* Pb4C3Ge (P3m1): rev-vdW-DF2 cell volume 175.2 Å³, number of formula units Z 1, volume per atom 21.90 Å³
* ZnAg2Ca3 (P2/m, monoclinic): PBEsol cell volume (6 atoms) 143.7 Å³
* C18H20 (P-1): r2SCAN+rVV10 cell volume 644.5 Å³, number of formula units Z 2
* Cu2La3O6 (I4/mmm, tetragonal): r²SCAN cell volume 310.0 Å³, number of atoms in the cell 22